DFT results

r2SCAN+rVV10 with HSE06 band edges run on orthorhombic TiGe2(111) contact on orthorhombic Ca2Sn(100) (remark: this method failed a lab check: a barrier's change between two metals on one substrate) finished: electron barrier height = 0.37 eV, hole barrier height = 0.01 eV
r2SCAN run on calcium pyroniobate (No. 2) finished: root-mean-square displacement of Ca along one axis at 298 K = 0.092 Å, root-mean-square displacement of Nb along one axis at 298 K = 0.076 Å, root-mean-square displacement of O along one axis at 298 K = 0.106 Å
r2SCAN run on SrCuGa3 (No. 63) finished: C11 = 96.1 GPa, C12 = 56.7 GPa, C13 = 42.0 GPa, C22 = 108 GPa, C23 = 47.1 GPa, C33 = 100 GPa
r2SCAN+rVV10 run on amorphous Al0.47Hf0.36W0.17O1.935 (remark: a learned potential made the glass) finished: density d = 6.36 g/cm3
r2SCAN run on LaIrAl (No. 57) finished: maximum ρλ over the transport axes = 59.4 ×10⁻¹⁶ Ω m²
r2SCAN run on Zn3Ga3Al2 (P-1) (remark: metallic, and in good metals electrons carry most of the heat) finished: Pugh's ratio B/G = 4.67, longitudinal sound velocity = 3.68 km/s, speed of sound (transverse waves) = 1.50 km/s, average sound velocity = 1.70 km/s, Debye temperature TD = 200 K, glass limit of κ_lat = 0.58 W/(m K)
r2SCAN+rVV10 and r2SCAN run on Mg2Al2S5 (No. 164) finished: frequency of the strongest IR mode = 364 cm-1, integrated molar absorption coefficient of the strongest IR band = 1602 km/mol, sum of IR intensities = 4219 km/mol, highest polar LO phonon frequency = 596 cm-1
r2SCAN run on Mn2Pd4GaSb (No. 166) finished: unsigned on-site spin magnetic moment (Mn, w/ SOC) = 4.13 Bohr magnetons, net spin magnetic moment including spin–orbit interaction = 8.88 μB per formula unit
vdW-DF3-opt2 run on CePt (No. 63) finished: magnetization M = 0.30 Bohr magnetons per atom
r2SCAN run on Ti3Mn2N (No. 155) finished: ΔEf = -0.68 eV atom⁻¹
r2SCAN run on Ga3BN3As (No. 156) (remark: without LO-TO splitting) finished: highest phonon wavenumber at q = 0 (without LO–TO splitting) = 887 cm-1
PBEsol run on Mg5CuNi2O8 (No. 123) (remark: doubtful) finished: G_VRH = 102.0 GPa, Young's modulus E in the Hill approximation = 255.7 GPa, elastic stiffness c11 = 311.7 GPa, elastic stiffness c12 = 120.3 GPa, elastic stiffness c13 = 105.0 GPa, elastic stiffness c33 = 277.1 GPa